First-principles data

ScVN (P4/nmm) by r2SCAN => magnetic moment 0.11 μB per atom
marcasite FeTe2, Au-for-Fe substitution (AuFe) by r2SCAN, against HSE06's band edges => trap depth of the deepest defect level, relative to the nearest band edge 0.46 eV
Ca5Pd6Sn6 (Im-3m) by r2SCAN => unscreened Drude plasma energy 3.90 eV, lowest plasmon energy 12.58 eV, α_s (opaque sample) 49 %, VLT (10 nm film) 28 %, mean imaginary part of the interband dielectric function from 800 to 2500 nm 14
FeCu3 (P4/mmm) by r2SCAN => ΔE_f 0.08 eV per atom